Calculations on interstitial H in MgCdO₂ (R3m, No. 160) (in the growth that favours it most) with r²SCAN with HSE06 band edges yield a formation energy with Fermi level in mid gap of -0.18 eV.
Calculations on a film of Pd₇Se₄(110) on rhombohedral MoS₂(0001) with r²SCAN+rVV10 yield a shortest distance across of 2.40 Å and an interface dipole of -0.02 eV.
With DFT (r2SCAN), we obtain for the 3d core orbital of barium in NASICON-type BaZr₄(PO₄)₆ (reference: barium, in space group 229) a binding energy from the valence band top of 778.64 eV, a binding energy shift of -1.86 eV, an initial state part of the shift of -4.38 eV and a screening part of the shift of 2.51 eV.
With r²SCAN+rVV10, we obtain for a film of Ba₂ZrO₄(001) on tetragonal BaTiO₃(100) a work of separation of 2.93 J/m², a shortest distance across of 1.96 Å and an interface dipole of -3.40 eV.